Calculated properties

The (001) surface of CaIrB [C2/m] (slab: large) was studied in RPBE, where its RPBE adsorption energy of CO equals -2.082 eV.

Within RPBE, the (10-10) surface of TlInS [P31m] (remark: relaxed again to a c axis 8% longer than its try's) is found to have a RPBE adsorption energy of CO of -0.03 eV.

AlAu₅Ag(112) [P4/mmm, tetragonal] was studied in RPBE, where its RPBE adsorption energy of CO equals -0.25 eV.

Pt₅YSi(001) [P4/mmm, tetragonal] was studied in RPBE, where its RPBE adsorption energy of CO equals -0.98 eV.

Ag₂Ba₄O(011) [P2₁/m, monoclinic] was studied in RPBE (remark: relaxed again to a volume 8% larger than its try's), where its RPBE adsorption energy of CO equals -0.57 eV, its carbon adsorption energy calculated with the RPBE functional equals 3.60 eV and its C adsorption energy minus CO adsorption energy (RPBE) equals 4.17 eV.